Calculated properties

With GGA-PBEsol, we obtain for trigonal MgCuO2 in P3m1, No. 156 a unit cell volume of 92.19 Å³ and a number of formula units Z of 2.

With GGA-PBEsol, we obtain for NbPdSi in Pnma a unit cell volume (Z = 4) of 177.8 Å³.

Calculations on MoMn$_5$ in F$\bar{4}$3m with r²SCAN yield a unit cell volume of 311.8 Å³, a number of formula units Z of 4 and a volume per atom of 12.99 Å³.

Calculations on PdAu$_7$ in Fm$\bar{3}$m with MS-PBEl yield a unit cell volume of 534.3 Å³ and a number of formula units Z of 4.

With r²SCAN, we obtain for Na$_2$TlCdF$_8$ in Pmmm a unit cell volume (Z = 1) of 154.2 Å³.

With r2SCAN+U, we obtain for Ba$_3$Mo$_2$O$_8$ in C2 a unit cell volume of 439.4 Å³ and a number of atoms in the cell of 26.

Calculations on KSc4Zr4Nb2C9F2 in R3m with r2SCAN+rVV10 yield a unit cell volume (hexagonal axes, Z = 3) of 850.7 Å³ and a volume per atom of 12.89 Å³.

With r²SCAN, we obtain for In$_2$Ir$_2$O$_7$ in Fd$\bar{3}$m a unit cell volume (88 atoms) of 1002 Å³.